## TiGeO4 (Cmmm)
rigid-ion Morse (force field) results
unit-cell volume: 119.1 Å³
number of atoms in the cell: 12

## YSc2C2 (P-3m1)
r2SCAN results
unit-cell volume (Z = 1): 91.49 Å³
volume per atom: 18.30 Å³

## ReSTe (F-43m)
PBEsol results
unit-cell volume (48 atoms): 1009 Å³

## Al2HfN2 (C2/m)
r2SCAN+D3(BJ) results
unit-cell volume (Z = 2): 112.5 Å³
volume per atom: 11.25 Å³

## Pd2Ni3Cl10 (C2/m)
r2SCAN+U results
unit-cell volume (30 atoms): 660.0 Å³

## Bi2Sr4O (I4/mmm)
r2SCAN+rVV10 results
unit-cell volume (14 atoms): 483.3 Å³
volume per atom: 34.52 Å³

## GaNi4La (Cmmm)
r2SCAN results
unit-cell volume (Z = 2): 174.7 Å³
volume per atom: 14.56 Å³

## ordered CdSe0.25Te0.75 (C2/m)
LDA results
unit-cell volume (16 atoms): 395.8 Å³

## Ti4InAlO2 (P-6m2)
CHGNet 0.3.0 (machine-learned potential) results
unit-cell volume (8 atoms): 113.1 Å³

## ZnCaOS (P6_3mc)
HSE06 results
unit-cell volume: 139.6 Å³
number of atoms in the cell: 8
volume per atom: 17.45 Å³

## Mn3Ni2O8 (C2/m)
r2SCAN+U results
unit-cell volume (Z = 2): 259.0 Å³
volume per atom: 9.960 Å³

## Y11Hf16N28 (R-3m)
r2SCAN results
unit-cell volume (hexagonal axes, 165 atoms): 2120 Å³

## GeAsH4Cl3 (P1)
r2SCAN+D4 results
unit-cell volume: 162.5 Å³
number of formula units Z: 1

## MgHfAs2 (R-3m)
SevenNet-l3i5 (machine-learned potential) results
unit-cell volume (hexagonal axes): 247.1 Å³
number of formula units Z: 3
volume per atom: 20.59 Å³

## Hf2FeLiO6 (R3)
r2SCAN results
unit-cell volume (hexagonal axes, Z = 3): 340.7 Å³
volume per atom: 11.36 Å³

## BiSnCuNi (Pmm2)
PBE results
unit-cell volume: 157.9 Å³
number of atoms in the cell: 8

## Mn2Ti3Sb3O (P6_3/mcm)
r2SCAN results
unit-cell volume: 295.4 Å³
number of atoms in the cell: 18
volume per atom: 16.41 Å³

## cubic Laves phase Al2Yb
r2SCAN+D3 results
unit-cell volume (Z = 8): 469.9 Å³

## 3R-WS2 (R3m)
r2SCAN+D4 results
unit-cell volume (hexagonal axes, Z = 3): 164.1 Å³

## Co2VSi2 (I4/mmm)
HSE06 results
remark: doubtful: the cells may be in different spin or electronic states, so their differences needn't come from the stated change
unit-cell volume (10 atoms): 119.1 Å³

## La4SrSb5 (Immm)
r2SCAN+rVV10 results
unit-cell volume: 705.6 Å³
number of atoms in the cell: 20

## Ga15Cu32PdSc16 (Im-3m)
r2SCAN results
unit-cell volume (Z = 2): 1846 Å³

## ordered Hg0.5Zn0.5S (P3m1)
PBE results
unit-cell volume: 93.67 Å³
number of atoms in the cell: 4

## T′-La2PdO4 (I4/mmm)
CHGNet 0.3.0 (machine-learned potential) results
unit-cell volume: 212.1 Å³
number of formula units Z: 2